Calculated properties

formula	symmetry	case	functional	remark	result
zinc germanium phosphide (ZnGeP$_2$)	I-42d	in the unit cell of ZnGeAs$_2$	PET-OMAD-S+D3(BJ) (machine-learned potential)	-	lowest optical phonon at the zone centre (negative if imaginary) 102.5 cm⁻¹
Pb$_3$Hf$_2$O$_7$	I4/mmm	-	DFT (PBEsol)	-	lowest optical phonon at the zone centre (negative if imaginary) -102.9 cm⁻¹; mean electronic relative permittivity 7.057; long-wavelength refractive index (mean over directions) 2.656; birefringence (extraordinary less ordinary index) 0.002
SrLa$_2$Hg$_3$	P4/mmm	-	PET-OMAD-S (machine-learned potential)	-	lowest optical phonon at the zone centre (negative if imaginary) 39.24 cm⁻¹
SnGe$_3$O$_8$	C2/m	-	r2SCAN meta-GGA	-	lowest optical phonon at the zone centre (negative if imaginary) 149.5 cm⁻¹; mean lattice thermal conductivity at 300 K 24.93 W/(m K); mean lattice thermal conductivity at 300 K with a single isotope of each element 25.91 W/(m K)
Y$_6$Cd$_2$AlIn$_3$	I4mm	-	DFT (PBEsol)	-	lowest optical phonon at the zone centre (negative if imaginary) 52.58 cm⁻¹
TaPdS2	R-3m	-	DFT (PBEsol)	-	lowest optical phonon at the zone centre (negative if imaginary) 77.38 cm⁻¹; resistivity from phonons at 300 K (in the basal plane) 30.55 μΩ cm; resistivity from phonons at 300 K (along c) 95.07 μΩ cm; electron-phonon coupling constant λ 0.443; electrons' mean free path at 300 K 5.659 nm
HfTiSi$_2$S$_8$	I-4m2	-2.25% strain applied along the [100] axis	r2SCAN+D3(BJ)-ATM	-	lowest optical phonon at the zone centre (negative if imaginary) -62.86 cm⁻¹; mean electronic relative permittivity 9.657; long-wavelength refractive index (mean over directions) 3.108
RbVCl$_3$	P6$_3$/mmc	-	HSE06 hybrid DFT	not the ground state	lowest optical phonon at the zone centre (negative if imaginary) 12.76 cm⁻¹